Simulation summary

Cl3CsSc (No. 194) was studied in r2SCAN+rVV10, where its unit cell volume (Z = 2) equals 277.6 Å³ and its volume per atom equals 27.76 Å³.

AuCa2Cu (No. 123) was studied in HISS+SOC, where its unit cell volume (Z = 1) equals 95.85 Å³.

AlGaIn2SiTe4 (No. 164) was studied in r2SCAN+rVV10, where its unit cell volume (Z = 2) equals 566.3 Å³.

Within r²SCAN, Be2Li3Pd3 (No. 189) is found to have a unit cell volume (8 atoms) of 100.0 Å³.